Calculated properties

At the r2SCAN level, CsPdBr₃ [P6₃/mmc, #194] shows a cell volume V of 308.6 Å³ and a number of formula units Z of 2.
At the r2SCAN level, LaNiAl₆ [P4/mmm, #123] shows a unit cell volume of 148.6 Å³ and a number of formula units Z of 1.
At the r2SCAN level, SrHf₇O₁₅ [P-1, #2] shows a volume of the conventional unit cell of 552.9 Å³, a number of formula units Z of 2 and a volume per atom of 12.02 Å³.
At the r2SCAN+SOC level, WRu₂ [P-1, #2] shows a unit cell volume of 87.10 Å³ and a number of formula units Z of 2.
According to SOGGA11, LuSc₃Ru₆Ni₂ [R3m, #160] has a volume of the conventional unit cell (hexagonal axes, Z = 3) of 584.0 Å³ and a volume per atom of 16.22 Å³.
At the r2SCAN level, TiVO(PO₄) [C2/c, #15] shows a volume of the unit cell (32 atoms) of 366.1 Å³.
According to r2SCAN, RuCo₂NiIrAl₅ [Amm2, #38] has a cell volume V of 246.3 Å³, a number of formula units Z of 2 and a volume per atom of 12.32 Å³.
According to r2SCAN+D3(BJ), Pt6Se5STe6 [P31m] has a cell volume of 400.4 Å³ and a number of formula units Z of 1.
At the PET-OMat-S (machine-learned potential) level, Fe₃Ni [Cmmm, #65] shows a unit cell volume (Z = 2) of 91.26 Å³.
According to r2SCAN, Y₂NBr₃ [C2/m, #12] has a cell volume V of 646.1 Å³ and a number of atoms in the cell of 24.
At the r2SCAN level, KNaAg₂I₄ [I222, #23] shows a volume of the conventional unit cell (16 atoms) of 612.7 Å³.
At the r2SCAN level, Ba₂La₂O₅ [P2₁/c, #14] shows a cell volume V (18 atoms) of 326.3 Å³ and a volume per atom of 18.13 Å³.
At the r2SCAN+rVV10 level, Pb₃SnSe₃Te [R3m, #160] shows a cell volume V (hexagonal axes, Z = 3) of 711.7 Å³ and a volume per atom of 29.65 Å³.
According to r2SCAN, Y3NiRh2 [Pnma] has a cell volume V of 500.9 Å³, a number of atoms in the cell of 24 and a volume per atom of 20.87 Å³.
At the r2SCAN level, Ba₂ZnHfSnO₃ [P4/nmm, #129] shows a unit-cell volume of 306.6 Å³ and a number of formula units Z of 2.
At the PET-MAD-S 1.6 (machine-learned potential) level, Sc₃GaO₆ [R3, #146] shows a unit cell volume (hexagonal axes, 30 atoms) of 334.8 Å³ and a volume per atom of 11.16 Å³.
According to PBEsol, B2 AgSc [Pm-3m, #221] has a unit cell volume of 38.71 Å³, a number of formula units Z of 1 and a volume per atom of 19.35 Å³.
According to r2SCAN, CuAu-ordered Ga₀.₅Al₀.₅N has a unit cell volume (4 atoms) of 43.65 Å³.
According to HSE06, TiGe₂O₆ [P321, #150] has a unit-cell volume (Z = 3) of 254.3 Å³.
According to PET-OMAD-S (machine-learned potential), ordered Cs₀.₅K₂.₅As [P3m1, #156] has a unit cell volume (8 atoms) of 305.1 Å³ and a volume per atom of 38.14 Å³.
According to HSE06+D3, GaSCl [P2₁/m, #11] has a unit-cell volume (Z = 2) of 154.3 Å³ and a volume per atom of 25.72 Å³.
According to r2SCAN, K2LiCu3S4 [C222] has a cell volume V of 386.4 Å³ and a number of formula units Z of 2.
At the r2SCAN level, cubic sodium sulfide shows a cell volume V of 272.6 Å³, a number of atoms in the cell of 12 and a volume per atom of 22.71 Å³.
According to LDA+U, CdZnSeS [Pmm2, #25] has a volume of the unit cell of 90.86 Å³ and a number of formula units Z of 1.
At the PBE level, Co₃Sb₄O₆F₆ [I-43m, #217] shows a unit cell volume (Z = 2) of 567.0 Å³ and a volume per atom of 14.92 Å³.
According to r2SCAN+rVV10, Mg₂Pb₂As₃P [C2, #5] has a volume of the unit cell (16 atoms) of 450.4 Å³.
According to r2SCAN+D4, germanium monosulfide (GeS) [Cmcm, #63] has a unit-cell volume (160 atoms) of 3893 Å³.
According to LDA, Mg₇S₆Se [Imm2, #44] has a unit cell volume (28 atoms) of 641.4 Å³.
According to PBEsol, stannite copper cadmium germanium selenide has a unit cell volume of 362.1 Å³ and a number of atoms in the cell of 16.
At the r2SCAN level, cubic TiS2 [Fd-3m] shows a cell volume (Z = 16) of 944.2 Å³.
According to PBEsol, TaPdGe [P4/nmm, #129] has a volume of the unit cell of 98.95 Å³, a number of atoms in the cell of 6 and a volume per atom of 16.49 Å³.
At the rSCAN level, monteponite (cadmium oxide) shows a volume of the conventional unit cell of 103.9 Å³, a number of formula units Z of 4 and a volume per atom of 12.99 Å³.